First-principles data

| formula | symmetry | method | remark | magnetic moment [μB/formula unit] |
|---|---|---|---|---|
| orthorhombic CaRhSi | Pnma | DFT (r2SCAN) | - | 0.00 |
| La5RhGa2 | Pbam | revTPSS | - | 0.00 |
| orthorhombic Ag$_{2}$CdVS$_{2}$Te$_{2}$ | Fmm2 | optB88-vdW | another spin order may be lower | 1.03 |
| Na4NiV2O6 | C2/m | PBE+U | - | 0.00 |
| MnVO4 | Cmmm | DFT (r2SCAN) | - | 4.00 |
| TiGeBAsO8 | P31 | hybrid DFT (HSE06) | - | 0.00 |
| NASICON-type NaTi$_{2}$(AsO$_{4}$)$_{3}$ | - | DFT (r2SCAN) | - | 0.00 |
| Gd2CuO4 | I4/mmm | DFT (PBEsol) | other calculations of this phase find no net moment | 13.92 |
| trigonal HgSb$_{2}$ | P-3m1 | DFT (PBEsol) | - | 0.00 |
| monoclinic Sr$_{2}$ZrRuO$_{6}$ | C2/m | RPBE | another spin order may be lower | 2.00 |
| tetragonal SrIn$_{2}$S$_{4}$ | I422 | r2SCAN+rVV10 | - | 0.00 |
| NaPt4Ge2 | P42/mnm | DFT (r2SCAN) | - | 0.00 |
| rhombohedral AgCr$_{2}$S$_{3}$Cl | R-3m | DFT (PBE) | - | 6.00 |
| monoclinic CoRu$_{2}$NiSi$_{4}$ | Pm | MS2 | - | 0.33 |
| orthorhombic Cs$_{2}$SiP$_{2}$ | Ibam | DFT (r2SCAN) | - | 0.00 |
| NdNi2Sb2 | P4/nmm | DFT (r2SCAN) | other calculations of this phase find no net moment | 3.46 |
| cubic Sr$_{2}$NF | Fd-3m | HSEsol | - | 0.00 |
| monoclinic Ta$_{4}$SnAs$_{5}$ | C2/m | r2SCAN+rVV10 | - | 0.00 |
| hexagonal EuH$_{2}$B$_{2}$O$_{3}$ | P6$_{3}$cm | DFT (r2SCAN) | - | 7.00 |
| rhombohedral ScV$_{2}$B$_{4}$C | R-3m | DFT (r2SCAN) | - | 0.00 |
| Sr2PBr | R-3m | r2SCAN+rVV10 | - | 0.00 |
| TiAu2Cu | P4/mmm | DFT (r2SCAN) | another spin order may be lower | 0.84 |
| trigonal Hf$_{4}$HgC$_{3}$Bi$_{2}$ | P-3m1 | r2SCAN+rVV10 | - | 0.00 |
| monoclinic Sb$_{3}$O$_{4}$Cl | P2/c | DFT (r2SCAN) | - | 0.00 |
| La4Cu3Ge | Pmm2 | DFT (r2SCAN) | - | 0.00 |
| K3Ni2SbO6 | C2/m | r2SCAN+rVV10 | - | 0.00 |
| orthorhombic Ca$_{3}$Pd | Pnma | DFT (r2SCAN) | - | 0.00 |
| CeNi2As2 | I4/mmm | WC | doubtful | 0.35 |
| orthorhombic LiNi$_{2}$O$_{4}$ | Imma | r2SCAN+U | - | 3.00 |
| NaLi2AlF6 | P-1 | r2SCAN+rVV10 | - | 0.00 |
| CuZn3O4 | C2/m | DFT (PBEsol) | - | 0.00 |
| TeSO | P-62m | r2SCAN+rVV10 | - | 0.00 |